First-principles data

We ran DFT (r2SCAN) on the (011) surface of Y3NbO7 [C2221] and found that its E_surf is 0.87 J m⁻².
When a (100)-oriented surface of Ba₃TiS₅ [I4/mcm] (outermost layer Ba, subsurface 2 S) is calculated with r²SCAN+rVV10, the E_surf is 0.64 J m⁻².
We ran DFT (r2SCAN) on a (011̄1)-oriented surface of BeGaAsTe [P3m1] (remark: may be polar) and found that its E_surf is 0.68 J m⁻².
We ran r²SCAN+rVV10 on the (101) surface of Eu3Bi2S4F4 [I4/mmm] (ending in F over Eu and S) and found that its E_surf is 0.65 J m⁻².
When a (100)-oriented surface of VNbO₄ [Cmm2] (6.6 Å thick layer) is calculated with DFT (PBEsol), the E_surf is 0.63 J m⁻².
We ran DFT (r2SCAN) on the (10-12) surface of epsilon-NbN [P63/mmc] and found that its E_surf is 1.68 J m⁻².
When a (110)-oriented surface of CuTe₃ [Im3̄m] is calculated with r²SCAN+rVV10, the E_surf is 0.29 J m⁻².
When a (112̄)-oriented surface of Mg₁₆Sn₈Ge₈P₃₁N [P1] is calculated with DFT (r2SCAN) (remark: perhaps lowered by a distortion), the E_surf is 0.89 J m⁻².
We ran DFT (r2SCAN) on the (001) surface of Cd4SbP3 [Pc] and found that its E_surf is 0.52 J m⁻².
We ran DFT-LDA on a (110)-oriented surface of Sc₂CoIn [P4/mmm] (8.9 Å thick layer) (remark: doubtful: it includes the strain energy of another functional's geometry) and found that its E_surf is 1.59 J m⁻².
We ran DFT (r2SCAN) on a (101̄0)-oriented surface of Y₃CuGeS₇ [P6₃] (outermost layer S, subsurface S and Y) and found that its E_surf is 0.67 J m⁻².
When a (010)-oriented surface of CsCeF₅ [P2₁/c] (outermost layer 2 Cs, subsurface 4 F) is calculated with DFT (r2SCAN), the E_surf is 0.29 J m⁻².
We ran DFT (r2SCAN) on a (110)-oriented surface of half-Heusler TiPtSn and found that its E_surf is 1.85 J m⁻².
We ran HSE12 on the (11-20) surface of KCd2Zn2As3 [R-3m] (6.3 Å film) (remark: doubtful: it includes the strain energy of another functional's geometry) and found that its E_surf is 0.49 J m⁻².
When a (310)-oriented surface of Ni₃PtN [Pm3̄m] is calculated with DFT (r2SCAN), the E_surf is 1.95 J m⁻².
When a (101̄1)-oriented surface of HgHf₂Zr₂N₃ [P6₃/mmc] is calculated with DFT (r2SCAN), the E_surf is 1.91 J m⁻².
When a (001)-oriented surface of ZrPdIn₂ [Cmcm] (3.5 Å thick layer) is calculated with DFT (r2SCAN), the E_surf is 1.55 J m⁻².
We ran DFT (r2SCAN) on the (210) surface of Ca3PN [Pnma] and found that its E_surf is 1.13 J m⁻².
We ran DFT (r2SCAN) on a (121)-oriented surface of ScHf₄TaGe₄ [P4/m] and found that its E_surf is 1.75 J m⁻².
When the (101) surface of Y5RhPd4 [P4/mmm] (10.1 Å film) is calculated with r²SCAN+rVV10, the E_surf is 1.67 J m⁻².
When the (100) surface of normal spinel Mg2TiO4 [Fd-3m] (ending in half a plane of Mg2O4 over Ti) is calculated with DFT (r2SCAN), the E_surf is 1.54 J m⁻².
When a (110)-oriented surface of Fr₂PdH₆ [Fm3̄m] (12.8 Å thick layer) is calculated with r²SCAN+rVV10+SOC (remark: doubtful: it includes the strain energy of another functional's geometry), the E_surf is 0.22 J m⁻².
When a (100)-oriented surface of Cu₈Al₃ [C2/m] (8.0 Å thick layer) is calculated with vdW-DF3-opt2 (remark: doubtful: it includes the strain energy of another functional's geometry), the E_surf is 1.94 J m⁻².
When a (101̄0)-oriented surface of Au₃Cu₂Zn₃ [P6̄2m] (6.0 Å thick layer) is calculated with hybrid DFT (HSE06) (remark: doubtful: it includes the strain energy of another functional's geometry), the E_surf is 0.98 J m⁻².